First-principles data

Task: estimate the GFN1-xTB (tight binding) result for SiGe [I-4m2].
Answer: cell volume 71.59 Å³, number of formula units Z 2 and volume per atom 17.90 Å³